{"compound": "YGa3Br6", "space_group": "P21/c", "method": "r2SCAN+rVV10", "E above hull [meV atom⁻¹]": 90, "cohesive energy Ec [eV atom⁻¹]": 3.37, "density ρ [g cm⁻³]": 4.19}
{"compound": "tetragonal W₄Nb₇Mo", "space_group": "I4/mmm", "system": "lattice fixed to that of Ta₄Nb₇Mo", "method": "SevenNet-l3i5 (machine-learned potential)", "remark": "without LO-TO splitting", "maximum zone-center phonon frequency (no LO-TO splitting) [cm⁻¹]": 186}
{"compound": "Ibam SiSe2(110) on Pna21 CdP2(100), fit 2", "method": "r2SCAN+rVV10", "interfacial work of separation [J m-2]": 0.284, "shortest distance across the interface [Å]": 2.85, "interfacial dipole [eV]": -0.368}
{"compound": "orthorhombic TiF₃", "space_group": "Cmmm", "method": "HSE06", "calculated Eg [eV]": 2.61}
{"compound": "tremolite (Ca₂Mg₅Si₈O₂₂(OH)₂)", "method": "BLYP", "enthalpy of formation [eV atom⁻¹]": -2.85, "measured": "formation enthalpy = -12320 kJ/mol (tremolite, 298.15 K)"}
{"compound": "Ti4Mo3Pt", "space_group": "Pmmm", "method": "PBEsol", "Debye temperature from elastic constants [K]": 343.6}
{"compound": "monoclinic CaNiF₄", "space_group": "C2/c", "method": "r2SCAN+U", "elastic stiffness C44 [GPa]": 46.4, "elastic stiffness C55 [GPa]": 43.3, "elastic stiffness C66 [GPa]": 38.2, "elastic stiffness C15 [GPa]": 5.4, "elastic stiffness C25 [GPa]": 9.1, "elastic stiffness C35 [GPa]": -7.0}
{"compound": "LaTiF6", "space_group": "Immm", "method": "r2SCAN+U", "average QTAIM charge of La [e]": 2.41, "average QTAIM charge of Ti [e]": 2.24, "average QTAIM charge of F [e]": -0.78}
{"compound": "Pd2CuSn", "space_group": "P4/mmm", "method": "r2SCAN", "nearest-neighbour Pd–Cu distance [Å]": 2.77, "nearest-neighbour Pd–Sn distance [Å]": 2.77}
{"compound": "RhCuZnGa", "space_group": "Pmmm", "method": "r2SCAN", "EFG Vzz (Zn) [×10²¹ V/m²]": 3.61, "asymmetry parameter η of the Zn EFG tensor": 0.40, "unsigned quadrupole coupling constant (QCC) of Zn [MHz]": 10.6, "highest-frequency Zn NQR line [MHz]": 3.10, "EFG Vzz (Ga) [×10²¹ V/m²]": 4.56, "asymmetry parameter η of the Ga EFG tensor": 0.39}
{"compound": "α-quartz GeO2", "space_group": "P3121", "system": "Si on Ge's site next to a vacancy of O", "method": "r2SCAN", "remark": "Si_Ge–v_O(+2) may not be converged", "(2+/0) CTL above the VBM [eV]": 2.09}
{"compound": "orthorhombic RaSiN₂", "space_group": "Cmce", "method": "r2SCAN", "EFG Vzz (Ra) [×10²¹ V/m²]": 31.6, "asymmetry parameter η of the Ra EFG tensor": 0.40, "EFG Vzz (Si) [×10²¹ V/m²]": 1.61, "asymmetry parameter η of the Si EFG tensor": 0.10}
{"compound": "monoclinic Sc₆Sn₂SiTe₃", "space_group": "C2/m", "system": "at 0.5 GPa", "method": "PBEsol", "lowest Γ-point phonon frequency excluding acoustic modes (imaginary reported as negative) [cm⁻¹]": 65.13}
{"compound": "amorphous B43Al32Si25 oxide", "method": "r2SCAN+rVV10", "remark": "a learned potential made the glass; the cells have voids", "longitudinal sound velocity [km/s]": 5.43, "shear wave velocity [km/s]": 3.20}
{"compound": "rhombohedral Ra₂NCl", "space_group": "R3̄m", "method": "r2SCAN with spin–orbit coupling", "r²SCAN energy gap with spin-orbit interaction [eV]": 1.11}
{"compound": "monoclinic Cs₂CoP₄O₁₂", "space_group": "P2₁/c", "method": "HSE06", "calculated Eg [eV]": 5.06}
{"compound": "(110)-oriented orthorhombic LaAuSe₂ surface", "space_group": "Pbcm", "system": "top layer Se, then La", "method": "r2SCAN+rVV10", "outward relaxation of surface Se atoms relative to the slab center [Å]": 0.05}
{"compound": "trigonal AgAsSe₂", "space_group": "P3m1", "method": "r2SCAN shifted to the HSE06 gap with spin–orbit coupling", "static index of refraction (electronic only)": 3.84, "high-frequency relative permittivity": 14.8, "real refractive index (589 nm)": 3.40, "zero-frequency electronic birefringence Δn(0)": 0.909, "refractive-index anisotropy at 589 nm": 0.300, "direct absorption edge (α = 1 μm⁻¹) [eV]": 0.51}
{"compound": "orthorhombic ordered MgS₀.₂Se₀.₈", "space_group": "Immm", "system": "+3.6% strain applied along the [010] axis", "method": "r2SCAN", "lowest Γ-point phonon frequency excluding acoustic modes (imaginary reported as negative) [cm⁻¹]": -30.96}
{"compound": "Sc2Pd2Sn", "space_group": "P4/mbm", "method": "r2SCAN", "bulk modulus B0 [GPa]": 112}
{"compound": "tetradymite-type Bi₂Te₂Se", "system": "T/K = 300", "method": "r2SCAN+rVV10", "κ-weighted median phonon group velocity for transport along the most conductive direction [km/s]": 1.1, "median phonon lifetime (heat-carrying modes, κ_max direction) [ps]": 24}
{"compound": "Cu3AgO4", "space_group": "Fmmm", "method": "PBEsol+DMFT", "maximum long-time d-shell magnetic moment in the paramagnetic phase [Bohr magnetons]": 0.707, "max. d-shell μ_inst [Bohr magnetons]": 0.908}
{"compound": "orthorhombic FrK₃S₂", "space_group": "Pmc2₁", "method": "r2SCAN+rVV10", "E above hull [meV atom⁻¹]": 20, "density ρ [g cm⁻³]": 3.42, "ΔHf (incl. SOC) [eV atom⁻¹]": -1.248}
{"compound": "In2TeSe", "space_group": "P3m1", "method": "PET-OMat-S+D3(BJ) (machine-learned potential)", "lowest Γ-point phonon frequency excluding acoustic modes (imaginary reported as negative) [cm⁻¹]": 19.62}